{"compound": "GaAlBP3", "space_group": "Cm", "method": "HSE03", "volume [Å³ per atom]": 17}
{"compound": "NaGaSe2", "space_group": "I4/mcm", "method": "r²SCAN+rVV10", "density [g/cm³]": 4.61, "cohesive energy [eV/atom]": 3.39}
{"compound": "K2BeS2", "space_group": "Ibam", "method": "HSE06", "calculated band gap [eV]": 4.3}
{"compound": "mitrofanovite Pt3Te4", "space_group": "R-3m", "method": "r²SCAN+rVV10", "net magnetic moment [μB per atom]": 0.0}